Computed values

BaMn3O6 (C2/m) by r2SCAN+U (remark: metallic, and in good metals electrons carry most of the heat) → Pugh's ductility index (B/G) 1.95, speed of longitudinal sound waves 6.32 km/s, speed of sound (transverse waves) 3.49 km/s, v_m 3.89 km/s, Debye temperature T_D 509 K, minimum lattice thermal conductivity 1.4 W/(m K)
FePt6Ga (P4/mmm) by DFT (r2SCAN) (remark: metallic, and in good metals electrons carry most of the heat) → Pugh's ductility index (B/G) 2.93, speed of longitudinal sound waves 4.42 km/s, speed of sound (transverse waves) 2.14 km/s, v_m 2.40 km/s, Debye temperature T_D 292 K, minimum lattice thermal conductivity 0.80 W/(m K)
LuCuW2O8 (P2/c) by DFT (r2SCAN) → Pugh's ductility index (B/G) 2.62, speed of longitudinal sound waves 4.62 km/s, speed of sound (transverse waves) 2.32 km/s, v_m 2.61 km/s, Debye temperature T_D 340 K, minimum lattice thermal conductivity 0.99 W/(m K)
La5CO4 (I4/m) by DFT (r2SCAN) (remark: metallic, and in good metals electrons carry most of the heat) → Pugh's ductility index (B/G) 1.90, speed of longitudinal sound waves 5.42 km/s, speed of sound (transverse waves) 3.02 km/s, v_m 3.36 km/s, Debye temperature T_D 383 K, minimum lattice thermal conductivity 0.93 W/(m K)
LiEuTiO4 (Pbcm) by DFT (r2SCAN) → Pugh's ductility index (B/G) 2.22, speed of longitudinal sound waves 5.81 km/s, speed of sound (transverse waves) 3.08 km/s, v_m 3.45 km/s, Debye temperature T_D 452 K, minimum lattice thermal conductivity 1.3 W/(m K)
Mg2SbN (R-3m) by DFT (r2SCAN) (remark: metallic, and in good metals electrons carry most of the heat) → Pugh's ductility index (B/G) 1.93, speed of longitudinal sound waves 5.44 km/s, speed of sound (transverse waves) 3.01 km/s, v_m 3.35 km/s, Debye temperature T_D 391 K, minimum lattice thermal conductivity 0.98 W/(m K)
V6MnGa (Pm-3) by DFT (r2SCAN) (remark: metallic, and in good metals electrons carry most of the heat) → Pugh's ductility index (B/G) 1.72, speed of longitudinal sound waves 6.61 km/s, speed of sound (transverse waves) 3.78 km/s, v_m 4.20 km/s, Debye temperature T_D 530 K, minimum lattice thermal conductivity 1.4 W/(m K)
La2MgZnS5 (Cmc2_1) by DFT (r2SCAN) → Pugh's ductility index (B/G) 1.90, speed of longitudinal sound waves 5.36 km/s, speed of sound (transverse waves) 2.98 km/s, v_m 3.31 km/s, Debye temperature T_D 355 K, minimum lattice thermal conductivity 0.81 W/(m K)
Nd2O2(O2) (C2/m) by DFT (r2SCAN) → Pugh's ductility index (B/G) 2.39, speed of longitudinal sound waves 5.75 km/s, speed of sound (transverse waves) 2.98 km/s, v_m 3.34 km/s, Debye temperature T_D 407 K, minimum lattice thermal conductivity 1.1 W/(m K)
Pd5P2 (C2/c) by DFT (r2SCAN) (remark: metallic, and in good metals electrons carry most of the heat) → Pugh's ductility index (B/G) 4.77, speed of longitudinal sound waves 4.56 km/s, speed of sound (transverse waves) 1.85 km/s, v_m 2.09 km/s, Debye temperature T_D 253 K, minimum lattice thermal conductivity 0.76 W/(m K)
Ba4Cu3TiO9 (Pm-3n) by DFT (r2SCAN) → Pugh's ductility index (B/G) 2.07, speed of longitudinal sound waves 5.82 km/s, speed of sound (transverse waves) 3.15 km/s, v_m 3.52 km/s, Debye temperature T_D 431 K, minimum lattice thermal conductivity 1.1 W/(m K)
PrZn2 (Imma) by DFT (r2SCAN) (remark: metallic, and in good metals electrons carry most of the heat) → Pugh's ductility index (B/G) 2.34, speed of longitudinal sound waves 3.54 km/s, speed of sound (transverse waves) 1.85 km/s, v_m 2.07 km/s, Debye temperature T_D 221 K, minimum lattice thermal conductivity 0.52 W/(m K)